Calculated properties

Crystal & Space group & Functional & Result \\
\hline
tetragonal CrPd$_5$Au$_2$ & I4/mmm & r²SCAN & imaginary part of the dielectric constant due to interband transitions at 0.5 eV 73; imaginary part of the dielectric constant due to interband transitions at 0.75 eV 45; imaginary part of the dielectric constant due to interband transitions at 1 eV 37; imaginary part of the dielectric constant due to interband transitions at 1.25 eV 30; imaginary part of the dielectric constant due to interband transitions at 1.5 eV 21; imaginary part of the dielectric constant due to interband transitions at 2 eV 14 \\
cubic HfMoCr$_4$ & F$\bar{4}$3m & r²SCAN & imaginary part of the dielectric constant due to interband transitions at 3 eV 25; imaginary part of the dielectric constant due to interband transitions at 5 eV 9.3 \\